{"compound": "Br8 Na1 Pa1 Tl2", "space_group": "P2/m", "method": "HSE", "calculated band-gap energy [eV]": 2.03}
{"compound": "Al7 Cu1", "space_group": "P-1", "method": "HISS", "calculated band-gap energy [eV]": 0.00}
{"compound": "In2 Li1 Pd1", "space_group": "Fm-3m", "method": "HSE", "calculated band-gap energy [eV]": 0.00}
{"compound": "CsEuBi", "space_group": "P4/nmm", "method": "HSE", "calculated band-gap energy [eV]": 1.34}
{"compound": "Mg5ZnO6", "space_group": "P-4m2", "system": "at 1.5 GPa", "method": "HSE", "calculated band-gap energy [eV]": 3.95}
{"compound": "Al3 Nb1", "space_group": "Pm-3m", "method": "vdW-DF3-opt2", "calculated band-gap energy [eV]": 0.00, "measured": "Al3 Nb1 (tI8 (Al3Ti type), I4/mmm): band gap = 0 eV (a metal, no gap)"}
{"compound": "Ag1 Cu3 S8", "space_group": "R-3", "method": "HSE", "calculated band-gap energy [eV]": 0.00}
{"compound": "In3 Ir1 Sr3", "space_group": "C2/m", "method": "r²SCAN", "calculated band-gap energy [eV]": 0.00}
{"compound": "Mo3W", "space_group": "Fm-3m", "method": "SOGGA", "calculated band-gap energy [eV]": 0.00}
{"compound": "B6 P1", "space_group": "R-3m", "system": "structure from r2SCAN relaxation", "method": "QSGW with the vertex", "calculated band-gap energy [eV]": 3.47, "measured": "band gap = 3.4 eV (rhombohedral, 298 K, indirect)"}
{"compound": "Ba3 Ir1", "space_group": "Cmmm", "method": "r²SCAN+rVV10", "calculated band-gap energy [eV]": 0.00}
{"compound": "Cr2 O5 Si1", "space_group": "I41/amd", "method": "HSE", "calculated band-gap energy [eV]": 4.65}